Calculated properties

We ran r²SCAN on the (11-20) surface of hexagonal SrRuGe3 (P63/mmc) (12.3 Å slab) and found that its average nearest-neighbor distance ⟨d_NN⟩ is 2.580 angstrom, its extent of the slab's atomic coordinates along the surface normal is 11.72 angstrom and its shortest interatomic distance d_min is 2.376 angstrom. When the (11-20) surface of rhombohedral Sc2SnN (R-3m) (9.8 Å slab) is calculated with r²SCAN, the average nearest-neighbor distance ⟨d_NN⟩ is 2.358 angstrom, the extent of the slab's atomic coordinates along the surface normal is 8.363 angstrom and the shortest interatomic distance d_min is 2.072 angstrom.